First-principles data

Co3Mn3Ti2O16 (space group Cm, monoclinic)
functional: r2SCAN+U
Co 3d PDOS per atom integrated over occupied states: 6.9
centroid of the occupied Co 3d PDOS (E_VBM = 0): -3.35 eV
Mn 3d PDOS per atom integrated over occupied states: 4.8
centroid of the occupied Mn 3d PDOS (E_VBM = 0): -3.71 eV
Ti 3d PDOS per atom integrated over occupied states: 1.8
centroid of the occupied Ti 3d PDOS (E_VBM = 0): -3.29 eV

Ba2Pd4CuGe3 (space group P-4m2)
functional: r²SCAN
Ge 4s PDOS per atom integrated over occupied states: 1.6
germanium 4s band centre (filled states only, Fermi level at zero): -8.53 eV
Ge 4p PDOS per atom integrated over occupied states: 3.1
germanium 4p band centre (filled states only, Fermi level at zero): -2.82 eV

Y4V2Zn3C3 (space group C2/c, monoclinic)
functional: r²SCAN
Y 4d PDOS per atom integrated over occupied states: 2.2
V 3d PDOS per atom integrated over occupied states: 3.8
vanadium 3d band centre (filled states only, Fermi level at zero): -2.02 eV
Zn 3d PDOS per atom integrated over occupied states: 9.9
zinc 3d band centre (filled states only, Fermi level at zero): -7.22 eV
C 2p PDOS per atom integrated over occupied states: 3.3

W3Al4Ge2 (space group C2, monoclinic)
functional: r²SCAN
Ge 4p PDOS per atom integrated over occupied states: 2.8
germanium 4p band centre (filled states only, Fermi level at zero): -4.22 eV

SrAu6Al (space group R-3m, rhombohedral)
functional: r²SCAN
Au 5d PDOS per atom integrated over occupied states: 9.8
gold 5d band centre (filled states only, Fermi level at zero): -4.41 eV
Al 3p PDOS per atom integrated over occupied states: 2.4
aluminum 3p band centre (filled states only, Fermi level at zero): -3.94 eV

C7H7CuINO (space group P212121)
functional: r2SCAN+rVV10
N 2p PDOS per atom integrated over occupied states: 3.2
centroid of the occupied N 2p PDOS (E_VBM = 0): -5.91 eV
H 1s PDOS per atom integrated over occupied states: 0.6
centroid of the occupied H 1s PDOS (E_VBM = 0): -6.97 eV
Cu 3d PDOS per atom integrated over occupied states: 9.8
centroid of the occupied Cu 3d PDOS (E_VBM = 0): -1.56 eV

MnInSn2S5 (space group P21, monoclinic)
functional: r2SCAN+rVV10
Mn 3d PDOS per atom integrated over occupied states: 5.3
centroid of the occupied Mn 3d PDOS (E_VBM = 0): -3.25 eV
In 5s PDOS per atom integrated over occupied states: 0.9
centroid of the occupied In 5s PDOS (E_VBM = 0): -6.85 eV
In 5p PDOS per atom integrated over occupied states: 1.6
Sn 5s PDOS per atom integrated over occupied states: 1.7

Co4Ge5 (space group P-4c2, tetragonal)
functional: r²SCAN
Co 3d PDOS per atom integrated over occupied states: 8.0
cobalt 3d band centre (filled states only, Fermi level at zero): -2.07 eV
Ge 4s PDOS per atom integrated over occupied states: 1.5
germanium 4s band centre (filled states only, Fermi level at zero): -8.90 eV
Ge 4p PDOS per atom integrated over occupied states: 2.7
germanium 4p band centre (filled states only, Fermi level at zero): -3.94 eV

Y5Ir2In (space group I4/mcm, tetragonal)
functional: r²SCAN
In 5p PDOS per atom integrated over occupied states: 2.7
indium 5p band centre (filled states only, Fermi level at zero): -1.58 eV

Ba4IrGa3 (space group Pmm2)
functional: r²SCAN
Ba 5p PDOS per atom integrated over occupied states: 5.9
barium 5p band centre (filled states only, Fermi level at zero): -14.15 eV
Ir 5d PDOS per atom integrated over occupied states: 8.5
iridium 5d band centre (filled states only, Fermi level at zero): -2.07 eV
Ga 4s PDOS per atom integrated over occupied states: 1.4
gallium 4s band centre (filled states only, Fermi level at zero): -6.08 eV

Sc4Mo3 (space group Cmme, orthorhombic)
functional: r²SCAN
Sc 3d PDOS per atom integrated over occupied states: 1.8
scandium 3d band centre (filled states only, Fermi level at zero): -1.30 eV
Mo 4d PDOS per atom integrated over occupied states: 5.4
molybdenum 4d band centre (filled states only, Fermi level at zero): -1.85 eV

KIO3 (space group R3)
functional: r²SCAN
K 3p PDOS per atom integrated over occupied states: 6.0
centroid of the occupied K 3p PDOS (E_VBM = 0): -11.69 eV
I 5p PDOS per atom integrated over occupied states: 2.2
centroid of the occupied I 5p PDOS (E_VBM = 0): -5.05 eV
O 2p PDOS per atom integrated over occupied states: 5.0
centroid of the occupied O 2p PDOS (E_VBM = 0): -2.25 eV

Ba2RhPtGa6 (space group R-3m, rhombohedral)
functional: r²SCAN
Ba 5p PDOS per atom integrated over occupied states: 5.9
barium 5p band centre (filled states only, Fermi level at zero): -13.91 eV
Rh 4d PDOS per atom integrated over occupied states: 8.4
rhodium 4d band centre (filled states only, Fermi level at zero): -2.94 eV
Pt 5d PDOS per atom integrated over occupied states: 9.0
platinum 5d band centre (filled states only, Fermi level at zero): -3.69 eV

La2Ti3O9 (space group P21)
functional: r²SCAN
La 5d PDOS per atom integrated over occupied states: 1.1
centroid of the occupied La 5d PDOS (E_VBM = 0): -2.23 eV
La 4f PDOS per atom integrated over occupied states: 0.2
centroid of the occupied La 4f PDOS (E_VBM = 0): -1.33 eV
Ti 3d PDOS per atom integrated over occupied states: 2.0
centroid of the occupied Ti 3d PDOS (E_VBM = 0): -2.52 eV

BaCu3 (space group P63/mmc, hexagonal)
functional: r²SCAN
Ba 5p PDOS per atom integrated over occupied states: 6.0
barium 5p band centre (filled states only, Fermi level at zero): -14.07 eV
Cu 3d PDOS per atom integrated over occupied states: 9.8
copper 3d band centre (filled states only, Fermi level at zero): -2.90 eV

Y4MnGe8 (space group Pmm2, orthorhombic)
functional: r²SCAN
Y 4d PDOS per atom integrated over occupied states: 2.1
yttrium 4d band centre (filled states only, Fermi level at zero): -2.53 eV
Mn 3d PDOS per atom integrated over occupied states: 5.7
manganese 3d band centre (filled states only, Fermi level at zero): -2.94 eV
Ge 4s PDOS per atom integrated over occupied states: 1.4
germanium 4s band centre (filled states only, Fermi level at zero): -8.43 eV

Zr3MnN (space group Cmcm, orthorhombic)
functional: r²SCAN
Zr 4d PDOS per atom integrated over occupied states: 2.9
zirconium 4d band centre (filled states only, Fermi level at zero): -1.97 eV
Mn 3d PDOS per atom integrated over occupied states: 5.5
manganese 3d band centre (filled states only, Fermi level at zero): -2.85 eV
N 2p PDOS per atom integrated over occupied states: 4.1
nitrogen 2p band centre (filled states only, Fermi level at zero): -4.82 eV

C8H24Cl6N2Re (space group Fm-3m, cubic)
functional: r2SCAN+rVV10
C 2p PDOS per atom integrated over occupied states: 3.1
centroid of the occupied C 2p PDOS (E_VBM = 0): -5.66 eV
Cl 3p PDOS per atom integrated over occupied states: 5.5
centroid of the occupied Cl 3p PDOS (E_VBM = 0): -2.51 eV

HfPt4Zn2In (space group P4/mmm, tetragonal)
functional: r²SCAN
Hf 5d PDOS per atom integrated over occupied states: 3.1
hafnium 5d band centre (filled states only, Fermi level at zero): -3.68 eV
Pt 5d PDOS per atom integrated over occupied states: 9.1
platinum 5d band centre (filled states only, Fermi level at zero): -3.75 eV
Zn 3d PDOS per atom integrated over occupied states: 10
zinc 3d band centre (filled states only, Fermi level at zero): -7.68 eV

Sc4W2Ga3C3 (space group C2/c, monoclinic)
functional: r²SCAN
Sc 3d PDOS per atom integrated over occupied states: 1.8
scandium 3d band centre (filled states only, Fermi level at zero): -2.43 eV
W 5d PDOS per atom integrated over occupied states: 4.8
tungsten 5d band centre (filled states only, Fermi level at zero): -3.26 eV
Ga 4s PDOS per atom integrated over occupied states: 1.2
gallium 4s band centre (filled states only, Fermi level at zero): -6.22 eV

Ba6PI3Br2 (space group C2/m, monoclinic)
functional: r2SCAN+rVV10
Br 4p PDOS per atom integrated over occupied states: 5.7
bromine 4p band centre (filled states only, Fermi level at zero): -6.43 eV

K5PaSe5 (space group C2/m, monoclinic)
functional: r2SCAN+rVV10
K 3p PDOS per atom integrated over occupied states: 6.0
centroid of the occupied K 3p PDOS (E_VBM = 0): -13.12 eV
Pa 6d PDOS per atom integrated over occupied states: 2.7
Pa 5f PDOS per atom integrated over occupied states: 1.7
centroid of the occupied Pa 5f PDOS (E_VBM = 0): -0.67 eV
Se 4p PDOS per atom integrated over occupied states: 4.9

Sr3Pb(CO3)4 (space group R32, rhombohedral)
functional: r²SCAN
O 2p PDOS per atom integrated over occupied states: 4.8
centroid of the occupied O 2p PDOS (E_VBM = 0): -3.16 eV

HfTi2Ru (space group P4/mmm, tetragonal)
functional: r²SCAN
Hf 5d PDOS per atom integrated over occupied states: 3.3
hafnium 5d band centre (filled states only, Fermi level at zero): -1.34 eV
Ti 3d PDOS per atom integrated over occupied states: 2.8
titanium 3d band centre (filled states only, Fermi level at zero): -1.74 eV
Ru 4d PDOS per atom integrated over occupied states: 7.4
ruthenium 4d band centre (filled states only, Fermi level at zero): -2.82 eV

Ba2CuFe2F14 (space group C2/c, monoclinic)
functional: r2SCAN+U
F 2p PDOS per atom integrated over occupied states: 5.7
centroid of the occupied F 2p PDOS (E_VBM = 0): -2.65 eV

TiMnNi2Pt2Al2 (space group P-4m2, tetragonal)
functional: r²SCAN
Pt 5d PDOS per atom integrated over occupied states: 9.0
platinum 5d band centre (filled states only, Fermi level at zero): -4.58 eV
Al 3p PDOS per atom integrated over occupied states: 2.6
aluminum 3p band centre (filled states only, Fermi level at zero): -4.10 eV

Sc3IrGa2 (space group P4/mmm, tetragonal)
functional: r²SCAN
Sc 3d PDOS per atom integrated over occupied states: 1.9
scandium 3d band centre (filled states only, Fermi level at zero): -2.41 eV
Ir 5d PDOS per atom integrated over occupied states: 8.1
iridium 5d band centre (filled states only, Fermi level at zero): -3.17 eV
Ga 4s PDOS per atom integrated over occupied states: 1.2
gallium 4s band centre (filled states only, Fermi level at zero): -6.77 eV

HfPdPt (space group I4mm)
functional: r²SCAN
Hf 5d PDOS per atom integrated over occupied states: 2.8
hafnium 5d band centre (filled states only, Fermi level at zero): -2.84 eV
Pd 4d PDOS per atom integrated over occupied states: 9.3
palladium 4d band centre (filled states only, Fermi level at zero): -2.93 eV
Pt 5d PDOS per atom integrated over occupied states: 9.0
platinum 5d band centre (filled states only, Fermi level at zero): -3.19 eV

LaTaB4 (space group P6/mmm, hexagonal)
functional: r²SCAN
B 2p PDOS per atom integrated over occupied states: 2.4
boron 2p band centre (filled states only, Fermi level at zero): -4.86 eV

MgAu2F8 (space group P21/c, monoclinic)
functional: r²SCAN
Au 5d PDOS per atom integrated over occupied states: 8.6
centroid of the occupied Au 5d PDOS (E_VBM = 0): -2.63 eV
F 2p PDOS per atom integrated over occupied states: 5.6
centroid of the occupied F 2p PDOS (E_VBM = 0): -2.94 eV

SrMnPuO6 (space group P-31c, trigonal)
functional: r2SCAN+U
Mn 3d PDOS per atom integrated over occupied states: 4.8
centroid of the occupied Mn 3d PDOS (E_VBM = 0): -4.07 eV
Pu 6d PDOS per atom integrated over occupied states: 1.5
centroid of the occupied Pu 6d PDOS (E_VBM = 0): -3.78 eV
Pu 5f PDOS per atom integrated over occupied states: 4.7
centroid of the occupied Pu 5f PDOS (E_VBM = 0): -1.91 eV

C11H15N5O6 (space group P21, monoclinic)
functional: r2SCAN+rVV10
N 2p PDOS per atom integrated over occupied states: 3.2
centroid of the occupied N 2p PDOS (E_VBM = 0): -5.25 eV